- Ce2Zn5Pb (space group Cmcm): r2SCAN meta-GGA interband contribution to ε_2 at 0.5 eV 59, interband contribution to ε_2 at 0.75 eV 42, interband contribution to ε_2 at 1 eV 32, interband contribution to ε_2 at 1.25 eV 28, interband contribution to ε_2 at 1.5 eV 28, interband contribution to ε_2 at 2 eV 19